Simulation summary

TaNbO5 (P21/c)
functional: HSE06
theoretical direct band gap: 4.09 eV
bandgap calculated with spin–orbit coupling (SOC): 4.07 eV
theoretical minimum vertical band gap in the presence of SOC: 4.07 eV

C₁₄H₁₆CdN₂O₆ (P2₁/c, No. 14)
functional: HSE06
theoretical direct band gap: 4.85 eV
bandgap calculated with spin–orbit coupling (SOC): 4.84 eV

Na₃Ca₃IO₈ (R-3m, No. 166)
functional: HSE06
theoretical direct band gap: 2.57 eV
bandgap calculated with spin–orbit coupling (SOC): 2.56 eV
theoretical minimum vertical band gap in the presence of SOC: 2.56 eV

CaRuO₄ (I4₁/amd, No. 141)
functional: r²SCAN
theoretical direct band gap: 1.20 eV

Cu₃Te₄Cl₄ (Cmce, No. 64)
functional: r²SCAN+rVV10
theoretical direct band gap: 0.30 eV
bandgap calculated with spin–orbit coupling (SOC): 0.29 eV

ordered Na₁.₅Li₀.₅MnO₃ (C2/m, No. 12)
functional: HSE06
theoretical direct band gap: 3.79 eV

CaLaMgTaO₆ (Pc, No. 7)
functional: HSE06
theoretical direct band gap: 5.97 eV
density: 6.47 g/cm^3
decomposition energy ΔEd (compound minus competing phases): -16 meV/atom

K₂Hf₂S₅ (C2/c, No. 15)
functional: HSE06
theoretical direct band gap: 3.28 eV
bandgap calculated with spin–orbit coupling (SOC): 3.05 eV
theoretical minimum vertical band gap in the presence of SOC: 3.25 eV